C₁₃H₁₀Br₂N₂O in C2/c | r2SCAN+rVV10 | m*h (21° off [101]): 5.5 m_e | effective hole mass parallel to b: 6.2 m_e | m*h (32° off [10−1]): 41 m_e
KYI₄ in C2/m | r2SCAN+rVV10 | effective hole mass parallel to b: 0.61 m_e | hole eff. mass (27° from ab-plane normal): 1.8 m_e | effective mass of holes in the [10−1] direction: 16 m_e
monoclinic brownmillerite Ca₂Co₂O₅ in P2/c | r2SCAN+U | effective hole mass parallel to b: 0.36 m_e | mh* along c: 0.47 m_e
RbCaCrO₄ in P2₁/m | r2SCAN+U | effective hole mass parallel to b: 3.9 m_e
CsRb2I2Br in I4/mmm | r2SCAN+rVV10 | basal-plane hole effective mass: 2.1 m_e | mh* along c: 5.4 m_e
MnGa₂TeSe₃ in P1 | r2SCAN+rVV10 | hole effective mass at 12 degrees from the crystallographic c direction: 0.58 m_e | effective mass of holes at 23° to the ac-plane normal: 2.3 m_e | effective mass of holes at 7° to the bc-plane normal: 12 m_e
Na₄LiIO₆ in C2/m | r2SCAN meta-GGA | m*h (11° off [101]): 2.5 m_e | m*h (10° off [10−1]): 3.8 m_e
Mg₃NpZr₂N₆ in C2/m | r2SCAN meta-GGA | effective hole mass parallel to b: 2.4 m_e | mh* along c: 14 m_e
NaCa₂YBr₈ in P2/m | r2SCAN+rVV10 | effective mass of holes in the [10−1] direction: 2.8 m_e | m*h (2° off [101]): 8.2 m_e | effective hole mass parallel to b: 17 m_e
KLiAg₂Cl₄ in I222 | r2SCAN+rVV10 | mh* along a: 0.67 m_e | effective hole mass parallel to b: 0.86 m_e | mh* along c: 1.8 m_e
CsBa₂IO₆ in R-3 | r2SCAN meta-GGA | basal-plane hole effective mass: 2.3 m_e | mh* along c: 3.7 m_e
InTa₂F₁₁ in Ibam | r2SCAN meta-GGA | mh* along c: 2.0 m_e | effective hole mass parallel to b: 4.5 m_e | mh* along a: 7.9 m_e
AgV₂F₁₂ in P-1 | r2SCAN+rVV10 | m*h (10° off [110]): 23 m_e
C16H13ClO2 in P21 | r2SCAN+rVV10 | effective hole mass parallel to b: 1.3 m_e
CsMgCd₃As₃ in Pmm2 | r2SCAN+rVV10 | mh* along c: 0.82 m_e | effective hole mass parallel to b: 1.0 m_e | mh* along a: 1.1 m_e
La₂H₂TeS in P-3m1 | r2SCAN meta-GGA | basal-plane hole effective mass: 1.2 m_e | mh* along c: 9.2 m_e